First-principles data

| Crystal | Symmetry | Method | Result |
|---|---|---|---|
| Hf3N4 | No. 12 | DFT (LDA) | depth of absorption at 30.4 nm by TDDFT 8.8 nm; depth of absorption at 58.4 nm by TDDFT 9.6 nm; reflectance at 30.4 nm by TDDFT 1.85 %; reflectance at 58.4 nm by TDDFT 11.1 % |
| NpIr2Si2 | No. 129 | DFT (LDA) | depth of absorption at 30.4 nm by TDDFT 16.6 nm; depth of absorption at 58.4 nm by TDDFT 9.5 nm; reflectance at 30.4 nm by TDDFT 1.47 %; reflectance at 58.4 nm by TDDFT 13.0 % |
| Re3BeAlSi4 | No. 44 | DFT (LDA) | depth of absorption at 30.4 nm by TDDFT 69.0 nm; depth of absorption at 58.4 nm by TDDFT 11.6 nm; reflectance at 30.4 nm by TDDFT 0.34 %; reflectance at 58.4 nm by TDDFT 42.4 % |
| Al3BS6 | C2 | DFT (LDA) | depth of absorption at 30.4 nm by TDDFT 285.4 nm; depth of absorption at 58.4 nm by TDDFT 18.6 nm; reflectance at 30.4 nm by TDDFT 0.26 %; reflectance at 58.4 nm by TDDFT 11.3 %; depth of absorption at 30.4 nm over that at 58.4 nm 15.3 |
| LiAlCl4 | Pmn21 | DFT (LDA) | depth of absorption at 30.4 nm by TDDFT 512.5 nm; depth of absorption at 58.4 nm by TDDFT 14.8 nm; reflectance at 30.4 nm by TDDFT 0.21 %; reflectance at 58.4 nm by TDDFT 6.0 %; depth of absorption at 30.4 nm over that at 58.4 nm 34.7 |
| TiP2 | No. 62 | DFT (LDA) | depth of absorption at 30.4 nm by TDDFT 16.7 nm; depth of absorption at 58.4 nm by TDDFT 16.9 nm; reflectance at 30.4 nm by TDDFT 0.62 %; reflectance at 58.4 nm by TDDFT 28.0 %; depth of absorption at 30.4 nm over that at 58.4 nm 1.0 |
| cubic CsGeCl3 | - | DFT (LDA) | depth of absorption at 30.4 nm by TDDFT 127.4 nm; depth of absorption at 58.4 nm by TDDFT 13.8 nm; reflectance at 30.4 nm by TDDFT 0.37 %; reflectance at 58.4 nm by TDDFT 8.7 %; depth of absorption at 30.4 nm over that at 58.4 nm 9.2 |
| CeRh6Si4 | No. 187 | DFT (LDA) | depth of absorption at 30.4 nm by TDDFT 16.3 nm; depth of absorption at 58.4 nm by TDDFT 7.6 nm; reflectance at 30.4 nm by TDDFT 1.4 %; reflectance at 58.4 nm by TDDFT 16.0 % |
| ordered Ge0.5Si0.5S2 | No. 82 | DFT (LDA) | depth of absorption at 30.4 nm by TDDFT 198.2 nm; depth of absorption at 58.4 nm by TDDFT 21.7 nm; reflectance at 30.4 nm by TDDFT 0.21 %; reflectance at 58.4 nm by TDDFT 8.9 %; depth of absorption at 30.4 nm over that at 58.4 nm 9.2 |
| cubic MoC | - | DFT (LDA) | depth of absorption at 30.4 nm by TDDFT 7.3 nm; depth of absorption at 58.4 nm by TDDFT 4.9 nm; reflectance at 30.4 nm by TDDFT 3.6 %; reflectance at 58.4 nm by TDDFT 31.7 % |
| D1a WNi4 | - | DFT (LDA) | depth of absorption at 30.4 nm by TDDFT 11.5 nm; depth of absorption at 58.4 nm by TDDFT 7.0 nm; reflectance at 30.4 nm by TDDFT 1.19 %; reflectance at 58.4 nm by TDDFT 10.7 % |
| VTcBC | Cmcm | DFT (LDA) | depth of absorption at 30.4 nm by TDDFT 15.0 nm; depth of absorption at 58.4 nm by TDDFT 5.6 nm; reflectance at 30.4 nm by TDDFT 0.67 %; reflectance at 58.4 nm by TDDFT 29.3 % |
| Li2SrSiS4 | No. 121 | DFT (LDA) | depth of absorption at 30.4 nm by TDDFT 87.2 nm; depth of absorption at 58.4 nm by TDDFT 16.9 nm; reflectance at 30.4 nm by TDDFT 0.32 %; reflectance at 58.4 nm by TDDFT 5.2 %; depth of absorption at 30.4 nm over that at 58.4 nm 5.2 |
| RhIr | No. 166 | DFT-r2SCAN | depth of absorption at 30.4 nm by TDDFT 13.2 nm; depth of absorption at 58.4 nm by TDDFT 3.6 nm; reflectance at 30.4 nm by TDDFT 2.38 %; reflectance at 58.4 nm by TDDFT 29.4 % |
| Re3Tc | No. 194 | DFT (LDA) | depth of absorption at 30.4 nm by TDDFT 23.9 nm; depth of absorption at 58.4 nm by TDDFT 3.9 nm; reflectance at 30.4 nm by TDDFT 0.26 %; reflectance at 58.4 nm by TDDFT 49.2 % |
| URh2B2C | No. 139 | DFT (LDA) | depth of absorption at 30.4 nm by TDDFT 15.8 nm; depth of absorption at 58.4 nm by TDDFT 6.2 nm; reflectance at 30.4 nm by TDDFT 2.07 %; reflectance at 58.4 nm by TDDFT 16.6 % |
| ScTa4C5 | I4/m | DFT (LDA) | depth of absorption at 30.4 nm by TDDFT 5.9 nm; depth of absorption at 58.4 nm by TDDFT 6.8 nm; reflectance at 30.4 nm by TDDFT 4.06 %; reflectance at 58.4 nm by TDDFT 33.2 % |